Computed values

K1 P3 Si2 [C2/c, no. 15] by B3LYP -> unit-cell volume 2264 Å³, number of atoms in the cell 96
HfGe4SiN8 [R3m] by PBEsol -> unit-cell volume (hexagonal axes, Z = 3) 433.1 Å³
Fe2 Ni5 Pd4 [C2/m, no. 12] by PBEsol -> unit-cell volume 268.6 Å³, number of atoms in the cell 22, volume per atom 12.21 Å³
sodium bismuth titanate [Pmc21, no. 26] by r2SCAN -> unit-cell volume 232.0 Å³, number of formula units Z 2